Calculated properties

compound	space group	case	functional	remark	result
TaV₂N	C2/m	-	r²SCAN	-	volume 12 Å³/atom
ZnInGaSeS₃	P1	-	r²SCAN	-	formation energy -0.8 eV/atom
Mg5CdO6	C2/m	(10-1) surface, ending in O over Mg5CdO4	r²SCAN	-	outer atoms move out from slab middle (O) 0.00 Å
Ba₂SrI₆	P-62m	at 300 kelvin	r2SCAN+rVV10	-	lattice thermal conductivity (a) 0.51 W/(m K); lattice thermal conductivity (b) 0.51 W/(m K); lattice thermal conductivity (c) 0.62 W/(m K)
KMoOCl₅(10-1)	C2/m	-	r2SCAN+rVV10	-	surface energy 0.1 J/m2
Y₂Pt₄Al₃	Cmce	-	r²SCAN	-	resistivity times mean free path along worst axis 20.6 ×10⁻¹⁶ Ω m²
Fm-3m HfN(100) on Fm-3m K2S(111)	-	-	r2SCAN+rVV10	-	shortest distance across 2.74 Å; interface dipole 1.68 eV
Cu2MgGeSSe3	Cm	at 2 GPa	r2SCAN0	-	volume 21 Å³/atom
Sr2FeNbO6	Fm-3m	(100) surface, ending in Sr2O2 over FeNbO4, from the bulk band edges	HSE06	-	surface electron affinity 1.4 eV
Tl₃AgMg₂F₉	C2/m	-	r²SCAN	-	energy above hull 50 meV/atom; cohesive energy 3.93 eV/atom; density 7.17 g/cm³; formation energy with spin-orbit coupling -2.525 eV/atom
Nb₇V	I4/mmm	-	r²SCAN	-	resistivity times mean free path along worst axis 9.28 ×10⁻¹⁶ Ω m²
LuCu₆O₈	Fm-3m	silver incorporated on the copper sublattice, 8.33% Ag substitution	r²SCAN	-	lattice constant a 9.235 Å; mean distance from the doped site to its 4 nearest neighbours 2.119 Å; change in volume per atom 2.029 %
CuNiSbS₃	P2₁2₁2₁	-	r²SCAN	signs depend on the cell's orientation	piezoelectric strain coefficient (d14) -8.4 pC/N; piezoelectric strain coefficient (d25) 3.5 pC/N; piezoelectric strain coefficient (d36) -2.2 pC/N
MnAl(201)/cubic GaN(110) interface	-	-	r2SCAN+rVV10	this method failed a lab check: work of separation	work of separation 1.89 J/m²
Sr₂CeOsO₆	P2₁/c	-	r²SCAN	-	electrons per atom (filled shells, O 2p) 4.9; band centre from the valence band top (filled shells, O 2p) -4.58 eV
double perovskite Ba₂InTaO₆	-	fluorine incorporated on the oxygen sublattice	HSE06	further charges may be stable	transition level above valence band (+1/-1) 4.90 eV; transition level below conduction band (+1/-1) 0.98 eV
Ba₃Cr₂ZrO₉	C2	-	HSE06	-	calculated least direct gap 2.33 eV
I4/mmm Ba2ZrS4(001) on P212121 Ag2SiO3(001)	-	-	r2SCAN+rVV10 with HSE06 band edges	-	valence offset (film less substrate) 0.272 eV; conduction offset (film less substrate) -0.386 eV
Be₂GeSiN₄	I-4	at 600 kelvin	r²SCAN	-	median free path (heat carriers) 67 nm; median speed (heat carriers) 5.2 km/s; median lifetime (heat carriers) 11 ps
AgGa₂O₂(PO₄)	C2/c	-	r²SCAN	-	mean electron effective mass 0.41 m_e
Li₃SbO₄	P2/c	silicon incorporated on the antimony sublattice, in the growth regime where the defect forms most readily	r2SCAN with HSE06 band edges	-	formation energy with Fermi level in mid gap 1.57 eV
InAl5As3P3	P3m1	-2% biaxial strain in the (0001) plane	PBEsol	-	lowest optical phonon at the zone centre (negative if imaginary) 35.40 cm⁻¹
Ba₂Pd₃Ag	R-3m	-	r²SCAN	-	resistivity times mean free path along worst axis 19.2 ×10⁻¹⁶ Ω m²
GdPdGe	P-62m	-	PBEsol	-	calculated band gap 0.0 eV